With r²SCAN, we obtain for SrAl2Si2 in P63/mmc an orbital-resolved DOS at E_F for Sr 4d (eV⁻¹ per Sr atom) of 0.092, an orbital-resolved DOS at E_F for Al 3p (eV⁻¹ per Al atom) of 0.032 and an orbital-resolved DOS at E_F for Si 3p (eV⁻¹ per Si atom) of 0.16.
With r2SCAN+rVV10, we obtain for Sr2IrBiN in P4/mmm, #123 an orbital-resolved DOS at E_F for Sr 4d (eV⁻¹ per Sr atom) of 0.15, an orbital-resolved DOS at E_F for Ir 5d (eV⁻¹ per Ir atom) of 0.61, an orbital-resolved DOS at E_F for Bi 6s (eV⁻¹ per Bi atom) of 0.027, an orbital-resolved DOS at E_F for Bi 6p (eV⁻¹ per Bi atom) of 0.83 and an orbital-resolved DOS at E_F for N 2p (eV⁻¹ per N atom) of 0.26.
With r²SCAN, we obtain for SrRhAg in Imma an orbital-resolved DOS at E_F for Sr 4d (eV⁻¹ per Sr atom) of 0.31, an orbital-resolved DOS at E_F for Rh 4d (eV⁻¹ per Rh atom) of 1.22 and an orbital-resolved DOS at E_F for Ag 4d (eV⁻¹ per Ag atom) of 0.10.
With r²SCAN, we obtain for Sc6Zr2N in C2/c, #15 an orbital-resolved DOS at E_F for Sc 3d (eV⁻¹ per Sc atom) of 0.68, an orbital-resolved DOS at E_F for Zr 4d (eV⁻¹ per Zr atom) of 0.75 and an orbital-resolved DOS at E_F for N 2p (eV⁻¹ per N atom) of 0.053.